[r2SCAN meta-GGA] columbite CaNb2O6: √⟨u²⟩ per Cartesian component for Ca at 298 K = 0.084 Å, √⟨u²⟩ per Cartesian component for Nb at 298 K = 0.065 Å, √⟨u²⟩ per Cartesian component for O at 298 K = 0.087 Å
[r2SCAN meta-GGA] CuNbF6 [Fm-3m]: rigidity modulus = 7.9 GPa, Young's modulus E = 22.6 GPa, lateral contraction ratio ν = 0.43, theoretical density = 3.34 g/cm³, bulk modulus = 50.4 GPa, elastic anisotropy (universal index) = 1.3
[r2SCAN meta-GGA] CoNi3Al4 [P4/mmm]: color coordinate L* = 67, a* value = 8, yellowness (b*) = -5, chroma (C*_ab) = 10
[r2SCAN+U] KNp(SO4)2 [P-1]: energy above the convex hull = 0.0 meV per atom, theoretical density = 4.88 g/cm³
[r2SCAN meta-GGA] SrCaAu4In2 [R-3m]: main component V_zz of the EFG tensor at Sr = -2.20 ×10²¹ V/m², EFG asymmetry parameter η at the Sr site = 0.00, absolute value of the nuclear quadrupole coupling constant of strontium = 16.2 MHz, Sr NQR frequency ν_NQR (highest line) = 2.70 MHz, main component V_zz of the EFG tensor at Ca = -0.76 ×10²¹ V/m², EFG asymmetry parameter η at the Ca site = 0.00
[r2SCAN meta-GGA] Sc4HfAs5 [Immm]: d_NN(Hf–As) = 2.71 Å, d_NN(Sc–As) = 2.71 Å
[r2SCAN+rVV10] C6H15NO4 [P-3]: rigidity modulus = 11.4 GPa, Young's modulus E = 28.2 GPa, lateral contraction ratio ν = 0.24, theoretical density = 1.47 g/cm³, bulk modulus = 18.0 GPa, elastic anisotropy (universal index) = 0.29
[r2SCAN meta-GGA] LaY2Sn7 [Cmmm]: plasma frequency ω_p = 4.24 eV, Fermi-surface rms average of v_F = 6.98 ×10⁵ m/s, ρ_0λ product = 20.7 ×10⁻¹⁶ Ω m², lowest Drude plasma frequency = 3.18 eV, Drude plasma energy (maximum over directions) = 4.93 eV, electrical resistivity times electron mean free path (ρ·λ) for transport along the best axis = 16.1 ×10⁻¹⁶ Ω m²